La2NiCuSi4 (Amm2), under biaxial strain of +1.2% in the (001) plane / r2SCAN / maximum first-shell bond length around copper: 2.479 Å / strain component in the direction normal to (001): -0.946 %